DFT results

compound  space group  case  functional  result
Al2EuS4  No. 66  temp. 600 K  r2SCAN meta-GGA  lattice thermal conductivity 2.0 W/(m K); isotopically pure lattice thermal conductivity 2.0 W/(m K); lattice thermal conductivity in 100 nm grains 1.7 W/(m K); lattice thermal diffusivity 1.2 mm²/s; isochoric heat capacity 1.72 MJ/(m³ K); heat capacity weighted anharmonic linewidth percent of frequency 3.6
WNa3F8  No. 15  -  r2SCAN+U  nearest neighbours (W–F) 1.98 Å; nearest neighbours (Na–F) 2.22 Å
Ni3(SeO3)3·H2O  No. 2  -  r2SCAN+U  energy of formation -1.10 eV/atom
AgRbSe  No. 129  -  PET-MAD-S 1.6 (machine-learned potential)  shear modulus (Hill average) 12.95 GPa; Young's modulus (Hill average) 33.57 GPa; elastic constant C11 49.50 GPa; elastic constant C12 11.86 GPa; elastic constant C13 20.83 GPa; elastic constant C33 40.48 GPa
Ir2RuNi  No. 123  Mössbauer signal from 99Ru nuclei  r2SCAN meta-GGA  isomer shift against Ru metal (Ru) -0.09 mm/s; quadrupole coupling (Ru) -0.09 mm/s; field gradient Vzz (Ru) -1.22 ×10²¹ V/m²; field gradient's asymmetry (Ru) 0.00
Cu2LiRb3F9  No. 164  -  r2SCAN meta-GGA  mean Bader charge (Rb) 0.90 e; mean Bader charge (Li) 0.93 e; mean Bader charge (Cu) 1.58 e; mean Bader charge (F) -0.76 e
NbSc2LaS6  No. 8  -  r2SCAN+rVV10  calculated least direct gap 0.77 eV
PtRu5CoTa5  No. 44  shear strain of +6.75% between the [010] and [001] directions  PBEsol+DMFT  largest lasting moment of a d shell in the paramagnet 0.270 μB; largest instantaneous moment of a d shell 1.502 μB; mass enhancement of the quasiparticles 1.143
Mg8PtBi2  C2/m  -  r2SCAN meta-GGA  states at the Fermi level 0.27 per eV per atom
SrAu2S4O16  No. 70  -  r2SCAN meta-GGA  hole Frohlich coupling 6.83; mean longitudinal polar phonon 49 meV
Zn6PdTi  No. 123  -  r2SCAN meta-GGA  reflectance (450 nm) 56 %; reflectance (550 nm) 59 %; reflectance (633 nm) 54 %; reflectance (650 nm) 55 %
Ti3In  Pm-3n  -  DFT-LDA  volume 16.7 Å³/atom